Computed values

Crystal & Space group & Method & Computed direct band gap with SOC [eV] \\
\hline
Ba3Hf2TiO9 & P-3m1 & DFT-r2SCAN & 3.17 \\
La2ScTaO7 & Imma & DFT-r2SCAN & 3.90 \\